formula & symmetry & system & theory & result \\
\hline
ZnSn0.25Ge0.75As2 & I-42d & random alloy & r2SCAN+rVV10 & ΔH_mix 5.5 meV atom⁻¹; interaction parameter Ω 0.117 eV per shared site; mass per unit volume 5.42 g/cc; deviation from Vegard's law, (V − V_Vegard)/V_Vegard 0.1 % \\
MnCoxNi1−xSi (x = 0.75) & Pnma, No. 62 & configurationally random alloy & DFT-r2SCAN & ΔH_mix 10.0 meV atom⁻¹; interaction parameter Ω 0.160 eV per shared site; net spin magnetic moment per atom 1.24 μB per atom; mass per unit volume 6.56 g/cc; deviation from Vegard's law, (V − V_Vegard)/V_Vegard -0.2 % \\
(LuxSc1−x)2Si2O7 (x = 0.35) & C2/m, No. 12 & configurationally random alloy & DFT-r2SCAN & ΔH_mix 3.1 meV atom⁻¹; interaction parameter Ω 0.075 eV per shared site; mass per unit volume 4.45 g/cc; deviation from Vegard's law, (V − V_Vegard)/V_Vegard -0.1 % \\
RuSi1−xHfx (x = 0.5) & Pm-3m, No. 221 & configurationally random alloy & DFT-r2SCAN & ΔH_mix 7.7 meV atom⁻¹; interaction parameter Ω 0.061 eV per shared site; mass per unit volume 11.63 g/cc; deviation from Vegard's law, (V − V_Vegard)/V_Vegard 0.7 % \\
CuAlxB1−xSe2 (x = 0.25) & I-42d, No. 122 & configurationally random alloy & DFT-r2SCAN & ΔH_mix 22.4 meV atom⁻¹; interaction parameter Ω 0.477 eV per shared site; mass per unit volume 5.44 g/cc; deviation from Vegard's law, (V − V_Vegard)/V_Vegard 0.1 % \\
AlNbxTa1−xO4 (x = 0.75) & C2/m, No. 12 & configurationally random alloy & DFT-r2SCAN & ΔH_mix 0.2 meV atom⁻¹; interaction parameter Ω 0.006 eV per shared site; mass per unit volume 4.85 g/cc; deviation from Vegard's law, (V − V_Vegard)/V_Vegard 0.0 % \\
MoC1−xPx (x = 0.267) & P-6m2, No. 187 & configurationally random alloy & DFT-r2SCAN & ΔH_mix 142.3 meV atom⁻¹; interaction parameter Ω 1.456 eV per shared site; mass per unit volume 8.20 g/cc; deviation from Vegard's law, (V − V_Vegard)/V_Vegard 0.9 % \\
PtxAg1−xS (x = 0.867) & P42/mmc, No. 131 & configurationally random alloy & DFT-r2SCAN & ΔH_mix 10.5 meV atom⁻¹; interaction parameter Ω 0.182 eV per shared site; net spin magnetic moment per atom 0.00 μB per atom; mass per unit volume 9.34 g/cc; deviation from Vegard's law, (V − V_Vegard)/V_Vegard 0.0 % \\
VxNb1−xPt2 (x = 0.25) & Immm, No. 71 & configurationally random alloy & DFT-r2SCAN & ΔH_mix 6.7 meV atom⁻¹; interaction parameter Ω 0.107 eV per shared site; mass per unit volume 16.87 g/cc; deviation from Vegard's law, (V − V_Vegard)/V_Vegard 0.1 % \\
HgxMg1−xTe (x = 0.886) & F-43m, No. 216 & configurationally random alloy & r2SCAN+rVV10 & ΔH_mix 5.2 meV atom⁻¹; interaction parameter Ω 0.103 eV per shared site; mass per unit volume 7.40 g/cc; deviation from Vegard's law, (V − V_Vegard)/V_Vegard 0.0 % \\
LaVxRh1−xO3 (x = 0.75) & P21/c, No. 14 & configurationally random alloy & r2SCAN+U & ΔH_mix 0.9 meV atom⁻¹; interaction parameter Ω 0.023 eV per shared site; mass per unit volume 6.81 g/cc; deviation from Vegard's law, (V − V_Vegard)/V_Vegard 0.0 % \\
Y0.233Ca0.767Ge & Cmcm & random alloy & DFT-r2SCAN & ΔH_mix 25.9 meV atom⁻¹; interaction parameter Ω 0.290 eV per shared site; mass per unit volume 4.28 g/cc; deviation from Vegard's law, (V − V_Vegard)/V_Vegard -0.5 % \\
Mn0.75Fe0.25Sn2 & I4/mcm & random alloy & DFT-r2SCAN & ΔH_mix 4.8 meV atom⁻¹; interaction parameter Ω 0.078 eV per shared site; net spin magnetic moment per atom 0.00 μB per atom; mass per unit volume 7.84 g/cc; deviation from Vegard's law, (V − V_Vegard)/V_Vegard 0.2 % \\
CuxAg1−xCrSe2 (x = 0.75) & R3m, No. 160 & configurationally random alloy & DFT-r2SCAN & ΔH_mix 14.5 meV atom⁻¹; interaction parameter Ω 0.310 eV per shared site; net spin magnetic moment per atom 0.00 μB per atom; mass per unit volume 6.01 g/cc; deviation from Vegard's law, (V − V_Vegard)/V_Vegard 0.2 % \\
Ni2Ge0.75Fe0.25O4 & Fd-3m & random alloy & r2SCAN+U & ΔH_mix 4.5 meV atom⁻¹; interaction parameter Ω 0.169 eV per shared site; net spin magnetic moment per atom 0.36 μB per atom; mass per unit volume 5.91 g/cc; deviation from Vegard's law, (V − V_Vegard)/V_Vegard 0.1 % \\
(VxMn1−x)2O5 (x = 0.625) & Pmmn, No. 59 & configurationally random alloy & r2SCAN+rVV10 & ΔH_mix 8.9 meV atom⁻¹; interaction parameter Ω 0.133 eV per shared site; mass per unit volume 3.57 g/cc \\